First-principles data

## Al2TeO6 [Pnnm]
r2SCAN with spin–orbit coupling results
spin-splitting energy ΔE (VB): 0.00 meV
valence-band spin-splitting strength αv: 0.00 eV Å
spin splitting of the conduction band: 0.00 meV
conduction band spin splitting parameter αc: 0.00 eV Å

## Ag2BiAsS4 [Imma]
r2SCAN with spin–orbit coupling results
spin-splitting energy ΔE (VB): 0.00 meV
valence-band spin-splitting strength αv: 0.00 eV Å
spin splitting of the conduction band: 0.00 meV
conduction band spin splitting parameter αc: 0.00 eV Å

## BaPt2S4 [P21/m]
r2SCAN with spin–orbit coupling results
spin-splitting energy ΔE (VB): 0.00 meV
valence-band spin-splitting strength αv: 0.00 eV Å
spin splitting of the conduction band: 0.00 meV
conduction band spin splitting parameter αc: 0.00 eV Å

## C6H10Ba2O12S2 [P21/m]
r2SCAN with spin–orbit coupling results
spin-splitting energy ΔE (VB): 0.00 meV
valence-band spin-splitting strength αv: 0.00 eV Å
spin splitting of the conduction band: 0.00 meV
conduction band spin splitting parameter αc: 0.00 eV Å

## BaY4Si5O17 [P21/m]
r2SCAN with spin–orbit coupling results
spin-splitting energy ΔE (VB): 0.00 meV
valence-band spin-splitting strength αv: 0.00 eV Å
spin splitting of the conduction band: 0.00 meV
conduction band spin splitting parameter αc: 0.00 eV Å

## MgCuP [P4/nmm]
r2SCAN with spin–orbit coupling results
spin-splitting energy ΔE (VB): 0.00 meV
valence-band spin-splitting strength αv: 0.00 eV Å
spin splitting of the conduction band: 0.00 meV
conduction band spin splitting parameter αc: 0.00 eV Å

## Pb(NH3)2Br2 [C2/m]
r2SCAN with spin–orbit coupling results
spin-splitting energy ΔE (VB): 0.00 meV
valence-band spin-splitting strength αv: 0.00 eV Å
spin splitting of the conduction band: 0.00 meV
conduction band spin splitting parameter αc: 0.00 eV Å

## (NO2)SbF6 (nitronium hexafluoroantimonate) [Cmmm]
r2SCAN with spin–orbit coupling results
spin-splitting energy ΔE (VB): 0.00 meV
valence-band spin-splitting strength αv: 0.00 eV Å
spin splitting of the conduction band: 0.00 meV
conduction band spin splitting parameter αc: 0.00 eV Å

## PbSnBr4 [P2/m]
r2SCAN with spin–orbit coupling results
spin-splitting energy ΔE (VB): 0.00 meV
valence-band spin-splitting strength αv: 0.00 eV Å
spin splitting of the conduction band: 0.00 meV
conduction band spin splitting parameter αc: 0.00 eV Å

## Cs5TaO4F2 [Amm2]
r2SCAN with spin–orbit coupling results
spin-splitting energy ΔE (VB): 1 meV
spin splitting of the conduction band: 0.00 meV

## Mg2CdCl6 [C2/m]
r2SCAN with spin–orbit coupling results
spin-splitting energy ΔE (VB): 0.00 meV
valence-band spin-splitting strength αv: 0.00 eV Å
spin splitting of the conduction band: 0.00 meV
conduction band spin splitting parameter αc: 0.00 eV Å

## Sr2InAlO5 [Cmc21]
r2SCAN with spin–orbit coupling results
spin-splitting energy ΔE (VB): 0.00 meV
spin splitting of the conduction band: 0.00 meV

## NH4Sc(NH3)F4 [C2]
r2SCAN with spin–orbit coupling results
spin-splitting energy ΔE (VB): 0.00 meV
spin splitting of the conduction band: 0.00 meV

## CaSnSiS4 [P21/m]
r2SCAN with spin–orbit coupling results
spin-splitting energy ΔE (VB): 0.00 meV
valence-band spin-splitting strength αv: 0.00 eV Å
spin splitting of the conduction band: 0.00 meV
conduction band spin splitting parameter αc: 0.00 eV Å

## Na2UGeO6 [P42/m]
r2SCAN with spin–orbit coupling results
spin-splitting energy ΔE (VB): 0.00 meV
valence-band spin-splitting strength αv: 0.00 eV Å
spin splitting of the conduction band: 0.00 meV
conduction band spin splitting parameter αc: 0.00 eV Å

## ZnBeS2 [R3m]
r2SCAN with spin–orbit coupling results
spin-splitting energy ΔE (VB): 0.00 meV
spin splitting of the conduction band: 0.00 meV

## C16H6F10N2 [P-1]
r2SCAN with spin–orbit coupling results
spin-splitting energy ΔE (VB): 0.00 meV
valence-band spin-splitting strength αv: 0.00 eV Å
spin splitting of the conduction band: 0.00 meV
conduction band spin splitting parameter αc: 0.00 eV Å

## C3H6N8 [P-1]
r2SCAN with spin–orbit coupling results
spin-splitting energy ΔE (VB): 0.00 meV
valence-band spin-splitting strength αv: 0.00 eV Å
spin splitting of the conduction band: 0.00 meV
conduction band spin splitting parameter αc: 0.00 eV Å

## Y3In3HfSe8 [R-3m]
r2SCAN with spin–orbit coupling results
spin-splitting energy ΔE (VB): 0.00 meV
valence-band spin-splitting strength αv: 0.00 eV Å
spin splitting of the conduction band: 0.00 meV
conduction band spin splitting parameter αc: 0.00 eV Å

## MgGa2S4 (magnesium thiogallate) [I-42m]
r2SCAN with spin–orbit coupling results
spin-splitting energy ΔE (VB): 1 meV
spin splitting of the conduction band: 0.00 meV

## Zr2ON2 [I4/mmm]
r2SCAN with spin–orbit coupling results
spin-splitting energy ΔE (VB): 0.00 meV
valence-band spin-splitting strength αv: 0.00 eV Å
spin splitting of the conduction band: 0.00 meV
conduction band spin splitting parameter αc: 0.00 eV Å

## C4H4N2O3 [P21/c]
r2SCAN with spin–orbit coupling results
spin-splitting energy ΔE (VB): 0.00 meV
valence-band spin-splitting strength αv: 0.00 eV Å
spin splitting of the conduction band: 0.00 meV
conduction band spin splitting parameter αc: 0.00 eV Å